orthorhombic BaAgSi (barium silver silicide) (space group Immm); r²SCAN; cell volume per atom: 28.1 Å3/atom
L12 MgAg3 (space group Pm-3m); linear response in PBEsol; electron-phonon coupling constant: 0.18
NaNb3B8 (space group Fmmm); r²SCAN; magnetic moment: 0.00 Bohr magnetons per atom
GdSeCl (space group Pmmn); r2SCAN+rVV10; density ρ: 5.15 g/cm^3; energy relative to competing phases: 40 meV/atom; atomisation energy per atom: 5.13 eV/atom
orthorhombic W2C (tungsten carbide) (space group Pnma); r²SCAN; modulus of elasticity in shear: 175.4 GPa; Young's modulus of elasticity: 450 GPa [measured: W2C (Fe2N type): Young's modulus 421 GPa]
BaMgZnBi2 (space group Pnma); r2SCAN+D3; density ρ: 6.88 g/cm^3; energy relative to competing phases: 65 meV/atom
TiMoGe4 (space group P4/mmm); GGA-PBEsol; (ρλ)_c: 21.45 10⁻¹⁶ Ω m²
tetragonal Ba2ZrS4 (barium zirconium sulfide) (space group I4/mmm), start: r²SCAN; GW (G₀W₀@r2SCAN); calculated bandgap energy: 1.79 eV